{"compound": "monoclinic Ni₅Pd₂Co₅", "space_group": "#12", "system": "biaxially strained by -3% in the (010) plane", "method": "DFT-PBEsol", "total magnetic moment per atom [Bohr magnetons per atom]": 1.02}
{"compound": "orthorhombic Na₂AmO₅B", "space_group": "#63", "method": "DFT-r2SCAN", "total magnetic moment per atom [Bohr magnetons per atom]": 0.00}
{"compound": "hexagonal FeScC₂", "space_group": "#194", "method": "DFT-r2SCAN", "total magnetic moment per atom [Bohr magnetons per atom]": 0.61}
{"compound": "LiBa2Mg2Ga5N8", "space_group": "P2/m", "method": "DFT-r2SCAN", "total magnetic moment per atom [Bohr magnetons per atom]": 0.00}
{"compound": "orthorhombic ReTaAs", "space_group": "#62", "method": "DFT-r2SCAN", "total magnetic moment per atom [Bohr magnetons per atom]": 0.00}
{"compound": "Ra3NpO6", "space_group": "C2/m", "method": "r²SCAN+U", "total magnetic moment per atom [Bohr magnetons per atom]": 0.00}
{"compound": "tetragonal CrPdAgO₄", "space_group": "#91", "method": "r²SCAN+U", "total magnetic moment per atom [Bohr magnetons per atom]": 0.00}
{"compound": "monoclinic Pd₅Fe₂", "space_group": "#15", "system": "uniaxial [010] strain of -1.6%", "method": "DFT-PBEsol", "total magnetic moment per atom [Bohr magnetons per atom]": 1.13}